Calculated properties

Sr2CaPbTe4 (strontium calcium lead telluride) (space group #10) by BEEF-vdW → volume of the conventional unit cell (Z = 1) 296.8 Å³